DFT results

scandium nickel phosphide Sc2Ni12P7 (P-6), neutral P(Sc) center (15-fold site), 42-atom simulation cell; r²SCAN+rVV10; electronic density of states near the Fermi level (within about 0.4 eV) 0.489 states/eV per atom
ScCo2NiB (P4/mmm); r2SCAN; number of electrons in occupied 3d states per Sc atom 1.9; occupied Sc 3d band center relative to the Fermi level -2.41 eV; number of electrons in occupied 3d states per Co atom 7.8; occupied Co 3d band center relative to the Fermi level -2.29 eV; number of electrons in occupied 3d states per Ni atom 8.8; occupied Ni 3d band center relative to the Fermi level -2.28 eV